crystal & symmetry & theory & theoretical bandgap [eV] \\
\hline
C34H22F4 & No. 2 & HSE06 & 2.74 \\